DFT results

1. hexagonal Mg1 Sn2 Y3 in P-62m: r2SCAN meta-GGA total spin moment per formula unit 2.91 μB
2. NpWB4 in Pbam: r2SCAN meta-GGA (remark: the magnetic order is undecided) total magnetic moment 0.00 μB/formula unit
3. tetragonal Co2 Rh1 Ru1 in P4/mmm: DFT (PBE) (remark: another spin order may be lower) total magnetic moment 2.46 μB/formula unit
4. cubic Cs2 F6 Li1 Tl1 in Fm-3m: HSE06 hybrid DFT net moment per formula unit 0.00 μB
5. K2Nb5O9 in P4/mmm: r2SCAN meta-GGA magnetic moment per formula unit 0.00 μB
6. CsAuBrCl2 in I4/mmm: r2SCAN meta-GGA magnetic moment 0.00 μB/formula unit
7. monoclinic Br6 Li1 Ni2 in C2/m: r2SCAN+U+rVV10 total magnetic moment per formula unit 3.1 μB
8. cubic Fe3 Pb1 in Fm-3m: DFT (PBE) (remark: another spin order may be lower) magnetic moment 6.95 μB/formula unit
9. monoclinic As2 Cs1 O7 V1 in C2: PBEsol+SOC (remark: another spin order may be lower) net moment 2.00 μB/formula unit
10. triclinic C3 Cl6 Lu4 N6 in P1: DFT (PBE) net magnetic moment 0.00 μB per formula unit
11. trigonal Re2 Se1 Te3 in P3m1: r2SCAN meta-GGA (remark: another spin order may be lower) magnetic moment per formula unit 1.81 μB
12. monoclinic Co2 Ni1 Rh1 Ru1 in Cm: r2SCAN+rVV10 (remark: another spin order may be lower) total spin moment per formula unit 5.73 μB
13. trigonal S6 Sn1 Ta1 V1 in P3m1: r2SCAN+rVV10 (remark: another spin order may be lower) total spin moment per formula unit 1.09 μB
14. rhombohedral F6 Mn1 Sn1 in R-3: r2SCAN+rVV10 (remark: not the ground state) net moment 5.00 μB per formula unit
15. Ce2CN2O2 in P-3m1: LDA+U (remark: other calculations of this phase find no net moment) net magnetic moment 1.98 μB/formula unit
16. NbNi4Sn in F-43m: WC (remark: doubtful: the smearing may have much effect on the result) total spin moment 0.00 μB per formula unit